Computed values

crystal; symmetry; theory; vibrational entropy (50 K) [J/(mol K)]; vibrational entropy (100 K) [J/(mol K)]; vibrational entropy (200 K) [J/(mol K)]; vibrational entropy (298 K) [J/(mol K)]; vibrational entropy (600 K) [J/(mol K)]; vibrational entropy (1000 K) [J/(mol K)]
MnO8V3; Cm, no. 8; r2SCAN+U; 8; 42; 130; 209; 385; 530
vacancy-ordered double perovskite cesium zirconium chloride (Cs2ZrCl6); -; r2SCAN+rVV10; 71.1; 162.9; 289.8; 372.6; 525.6; 639.0
BaF2O7Si2Y2; P-1, no. 2; DFT-r2SCAN; 18; 69; 178; 269; 470; 638
CuF4Li; P21/c, no. 14; DFT-r2SCAN; 10.2; 37.8; 93.6; 138.6; 231.6; 305.4